{"formula": "amorphous Ta₀.₅₄Ti₀.₃₆Bi₀.₁Ox", "xc": "r2SCAN+rVV10", "remark": "a learned potential made the glass", "high-frequency relative permittivity (ε∞)": 4.96, "zero-frequency dielectric constant": 28.3}